According to PET-OMat-S+D3(BJ) (machine-learned potential), ordered Na₀.₅K₀.₅In₀.₅Ga₀.₅F₃ (F-43m) has a unit-cell volume of 592.6 Å³ and a number of atoms in the cell of 40.